## MgLa₂HfO₆ (space group R-3)
vdW-DF3-opt2 results
unit cell volume (hexagonal axes): 391.3 Å³
number of atoms in the cell: 30
volume per atom: 13.04 Å³

## TiBeB4 (space group Immm)
r2SCAN meta-GGA results
unit cell volume (12 atoms): 97.56 Å³

## SrTiSn₃ (space group P6₃/mmc)
r2SCAN meta-GGA results
unit cell volume (Z = 2): 265.4 Å³
volume per atom: 26.54 Å³

## NiPdSb₂ (space group P-3m1)
r2SCAN+rVV10 results
cell volume: 74.64 Å³
number of formula units Z: 1